At the SevenNet-0 (machine-learned potential) level, tetragonal BaTiN2 in P4/nmm shows a c44 of 34.05 GPa, a ν (Hill average) of 0.301, a longitudinal sound velocity v_l (polycrystalline) of 5.291 km/s, a polycrystalline shear wave velocity of 2.821 km/s and a Debye temperature from elastic constants of 370.5 K.
At the DFT-PBEsol level, trigonal Hg2Cd4S3Se3 in P3m1 shows a c44 of 13.20 GPa, a ν (Hill average) of 0.372, a longitudinal sound velocity v_l (polycrystalline) of 3.518 km/s, a polycrystalline shear wave velocity of 1.587 km/s and a Debye temperature from elastic constants of 178.5 K.
According to SevenNet-l3i5 (machine-learned potential), tetragonal RhAg5 in P4/mmm has a c44 of 40.16 GPa, a ν (Hill average) of 0.386, a longitudinal sound velocity v_l (polycrystalline) of 3.956 km/s, a polycrystalline shear wave velocity of 1.705 km/s and a Debye temperature from elastic constants of 221.8 K.
According to MACE-MPA-0+D3(BJ) (machine-learned potential), Sr3HfSnO7 in I4mm has a c44 of 66.54 GPa, a ν (Hill average) of 0.262, a longitudinal sound velocity v_l (polycrystalline) of 6.144 km/s, a polycrystalline shear wave velocity of 3.492 km/s and a Debye temperature from elastic constants of 473.5 K.
At the MACE-MPA-0 (machine-learned potential) level, tetragonal MgCoPtIn in P4/mmm (1/1 superlattice) shows a c44 of 84.50 GPa, a ν (Hill average) of 0.356, a longitudinal sound velocity v_l (polycrystalline) of 4.017 km/s, a polycrystalline shear wave velocity of 1.899 km/s and a Debye temperature from elastic constants of 253.8 K.
At the PET-OMAD-S (machine-learned potential) level, trigonal Mg2STe in P3m1 shows a c44 of 8.97 GPa, a ν (Hill average) of 0.379, a longitudinal sound velocity v_l (polycrystalline) of 4.271 km/s, a polycrystalline shear wave velocity of 1.883 km/s and a Debye temperature from elastic constants of 209.6 K.
According to DFT-HSE06, MgAu2Ga in Fm-3m has a c44 of 34.83 GPa and a ν (Hill average) of 0.430.
According to PET-OMAD-S (machine-learned potential), CaO in P63/mmc has a c44 of 61.29 GPa and a ν (Hill average) of 0.328. As measured, CaO (Fm-3m) has a Poisson's ratio of 0.21 (polycrystal, 298 K).
According to SevenNet-l3i5 (machine-learned potential), Nb5TaGe4 in P4/m has a c44 of 90.84 GPa, a highest Γ-point phonon frequency of the simulation cell of 265.2 cm^-1, a ν (Hill average) of 0.305, a longitudinal sound velocity v_l (polycrystalline) of 5.332 km/s, a polycrystalline shear wave velocity of 2.823 km/s and a Debye temperature from elastic constants of 365.3 K.
According to DFT-HSE06, hexagonal FrZnAs in P-6m2 has a c44 of 12.16 GPa, a ν (Hill average) of 0.230, a longitudinal sound velocity v_l (polycrystalline) of 3.046 km/s, a polycrystalline shear wave velocity of 1.804 km/s and a Debye temperature from elastic constants of 187.1 K.
According to EAM (force field), tetragonal Pd4Au5 in I4/mmm has a c44 of 53.15 GPa, a ν (Hill average) of 0.405, a longitudinal sound velocity v_l (polycrystalline) of 3.694 km/s, a polycrystalline shear wave velocity of 1.474 km/s and a Debye temperature from elastic constants of 197.4 K.
According to PET-MAD-S 1.6 (machine-learned potential), trigonal CsZnBiF6 in P312 has a c44 of 11.09 GPa, a ν (Hill average) of 0.386, a longitudinal sound velocity v_l (polycrystalline) of 2.907 km/s, a polycrystalline shear wave velocity of 1.252 km/s and a Debye temperature from elastic constants of 152.9 K.